First-principles data

LDA gives C6Cl4O2 (P21/c, no. 14) (at 4.5 gigapascals) a hole conductivity effective mass (directional harmonic mean) of 1.459 mₑ.
r2SCAN+rVV10 gives CdS (R3m, no. 160) (at T = 300 K) a lattice thermal conductivity κ_L of 9.2 W/(m K), a κ_lat without phonon-isotope scattering of 9.6 W/(m K), a lattice thermal conductivity including grain-boundary scattering (100 nm grains) of 4.7 W/(m K), a phonon thermal diffusivity D_ph of 6.0 mm²/s, a ρc_v of 1.53 MJ/(m³ K) and a heat-capacity-weighted anharmonic linewidth (% of frequency) of 0.91. Experiment gives CdS (P63mc) a thermal conductivity of 0.16 W/(cm K) (283 K).